[r²SCAN] MoVTi2 (space group F-43m, No. 216): unit-cell volume = 252.2 Å³, number of atoms in the cell = 16